First-principles data

* BaRu2O6 (space group Pbam), (010) surface, 10.1 Å film: PBEsol+DMFT electronic specific heat coefficient C_el/T 33.381 mJ/(mol K²)
* TiAl₂ (space group P6₃/mmc, No. 194): PBEsol+DMFT electronic specific heat coefficient C_el/T 2.526 mJ/(mol K²)
* NbCoNi₄ (space group F-43m, No. 216): PBEsol+DMFT electronic specific heat coefficient C_el/T 127.50 mJ/(mol K²)
* NiPt3Al8 (space group Pm-3m): PBEsol+DMFT electronic specific heat coefficient C_el/T 10.66 mJ/(mol K²)
* La₂VWN₄ (space group Pmma, No. 51), 2/2 superlattice: PBEsol+DMFT electronic specific heat coefficient C_el/T 11.240 mJ/(mol K²)
* V₂Se₃ (space group P2₁/m, No. 11), (0 1 0) facet, 9.8 Å thick layer: PBEsol+DMFT electronic specific heat coefficient C_el/T 15.785 mJ/(mol K²)
* 1T-TiTe2 (space group P-3m1), -2% biaxial strain in the (11-20) plane: PBEsol+DMFT electronic specific heat coefficient C_el/T 3.753 mJ/(mol K²)
* cubic perovskite BaNbO₃ (space group Pm-3m, No. 221): PBEsol+DMFT electronic specific heat coefficient C_el/T 4.485 mJ/(mol K²)
* Fe3CoMn2 (space group P4/mmm): PBEsol+DMFT electronic specific heat coefficient C_el/T 43.038 mJ/(mol K²)
* Ba2TiTaO6 (space group P4/mmm), on the lattice of Ba2AlTaO6: PBEsol+DMFT electronic specific heat coefficient C_el/T 6.90 mJ/(mol K²)
* CoPt2Cu (space group R3m), (11-20) surface, 4.0 Å film: PBEsol+DMFT electronic specific heat coefficient C_el/T 66.32 mJ/(mol K²)
* RuN2 (space group Pnnm), (001) surface, 4.0 Å film: PBEsol+DMFT electronic specific heat coefficient C_el/T 5.001 mJ/(mol K²)
* L12 TiPt₃ (space group Pm-3m, No. 221), -3% [110] uniaxial strain: PBEsol+DMFT electronic specific heat coefficient C_el/T 3.048 mJ/(mol K²)
* CrCo₃Ni (space group Cm, No. 8): PBEsol+DMFT electronic specific heat coefficient C_el/T 59.20 mJ/(mol K²)
* Cu₃Ni₃Cd₂ (space group Pmmm, No. 47): PBEsol+DMFT electronic specific heat coefficient C_el/T 11.744 mJ/(mol K²)
* MgZrRh (space group Pnma, No. 62), (0 0 1) facet, 4.1 Å thick layer: PBEsol+DMFT electronic specific heat coefficient C_el/T 5.703 mJ/(mol K²)